Computed values

GdIrSn (space group P-62m) / r²SCAN / M_tot 7.30 μB per formula unit
BaPr4Ni5 (space group Cmcm) / r²SCAN (remark: 4f moments left out) / M_tot 0.00 μB per formula unit
trigonal Zn23TiSe24 (space group No. 156) / r2SCAN+rVV10 (remark: the magnetic order is undecided) / M_tot 2.00 μB per formula unit
monoclinic PbGeTeSe (space group No. 8) / r2SCAN+rVV10 / M_tot 0.00 μB per formula unit
hexagonal LiPd5Bi3 (space group No. 193) / r2SCAN+rVV10 / M_tot 0.00 μB per formula unit
monoclinic K2Cr2GeS6 (space group No. 12) / r²SCAN / M_tot 0.00 μB per formula unit
trigonal CsSc(SO4)2 (space group No. 147) / r²SCAN / M_tot 0.00 μB per formula unit
monoclinic CuNiGe3O8 (space group No. 8) / PBEsol+U (remark: another spin order may be lower) / M_tot 3.00 μB per formula unit